DFT results

tetragonal Bi2SnSr2 [P4/mbm, #127] was studied in r2SCAN+rVV10, from the optical spectrum, where its plasma energy of the free electrons equals 3.96 eV.
Within PBEsol, from the optical spectrum, Nb2Se [C2/m] (wavelength: 555, thickness: 200) is found to have a plasma energy of the free electrons of 2.46 eV.
Within r2SCAN, from the optical spectrum, rhombohedral GeMg14O13 [R-3m, #166] is found to have a plasma energy of the free electrons of 3.17 eV.
Within r2SCAN+rVV10, from the optical spectrum, orthorhombic Al4CaCu [Cmcm, #63] is found to have a plasma energy of the free electrons of 4.83 eV.
hexagonal Se2Sn2W [P63/mmc, #194] was studied in r2SCAN, from the optical spectrum, where its plasma energy of the free electrons equals 5.01 eV.
Within r2SCAN, from the optical spectrum, cubic Cu3Mg [Pm-3m, #221] is found to have a plasma energy of the free electrons of 8.83 eV.
Within r2SCAN, from the optical spectrum, orthorhombic Ca6MgNiPt [Immm, #71] is found to have a plasma energy of the free electrons of 2.61 eV.
tetragonal Al2LaPd2 [P4/nmm, #129] was studied in r2SCAN, from the optical spectrum, where its plasma energy of the free electrons equals 4.34 eV.
orthorhombic FeGe2Mn3 [Ibam, #72] was studied in r2SCAN, from the optical spectrum, where its plasma energy of the free electrons equals 2.91 eV.